Calculated properties

[r²SCAN+rVV10] Y8SeS3 in R-3m: elastic constant (C11) = 111 GPa, elastic constant (C12) = 41.0 GPa, elastic constant (C13) = 41.9 GPa, elastic constant (C33) = 104 GPa, elastic constant (C44) = 21.5 GPa, elastic constant (C14) = 5.4 GPa
[r²SCAN+rVV10] cubic CuI (110)/InGaAs2 (100) [zincblende (110)] interface, lattice match 3 (remark: this method missed its lab check): valence offset (film less substrate) = 0.91 eV, conduction offset (film less substrate) = 2.21 eV
[r2SCAN] tricobalt nitride in P-6m2: lowest optical phonon at the zone centre (negative if imaginary) = -283.1 cm⁻¹
[r2SCAN] Ca3NS in C2/c: electrons per atom (filled shells, N 2p) = 4.9, band centre from the valence band top (filled shells, N 2p) = -1.82 eV, electrons per atom (filled shells, S 3p) = 5.4, band centre from the valence band top (filled shells, S 3p) = -3.45 eV